formula & symmetry & theory & result & experiment \\
\hline
Hf$_3$Nb$_2$In$_3$ & Immm, #71 & r²SCAN & E above hull 43 meV per atom; atomization energy per atom 5.05 eV/atom; total DOS at the Fermi energy 0.70 per eV per atom; γ$_{band}$ 13.20 mJ/(mol K²); crystal density 10.75 g/cc; energy of formation including the spin-orbit interaction -0.159 eV/atom & - \\
Zr$_3$Al$_3$C$_5$ & P6$_3$/mmc, #194 & r²SCAN & E above hull 0.0 meV per atom; atomization energy per atom 6.68 eV/atom; total DOS at the Fermi energy 0.08 per eV per atom; γ$_{band}$ 2.2 mJ/(mol K²); crystal density 5.13 g/cc & density 5.02 g/cm³ (ceramic) \\